Calculated properties

HfBrCl (C2/m) by HSE06 -> calculated band gap Eg 1.1 eV